Simulation summary

PBE predicts that Na2Mn3Cl8 (space group #166) has a volume of the unit cell (hexagonal axes, 39 atoms) of 964.1 Å³.

PBEsol predicts that Y2TeSe (space group #194) has a unit-cell volume of 203.4 Å³ and a number of atoms in the cell of 8.